Computed values

1. InGaZnO4 (P2/m), N on the O site next to a vacant Zn site, an ordered alloy: HSE06 (remark: the host may rearrange around N_O–v_Zn(+1); N_O–v_Zn can rearrange into a lower defect; the host may rearrange around v_Zn(+1); a lower state of v_Zn(+1) may be missing) pair binding energy for N_O× + Va_Zn• → (N_O-Va_Zn)• (positive = bound) 3.25 eV
2. HfO2 (Pca2_1), Al on the Hf site next to Sc on the Hf site: HSE06 (remark: the host may rearrange around Al_Hf–Sc_Hf(0)) pair binding energy for neutral defects (positive = bound) 1.30 eV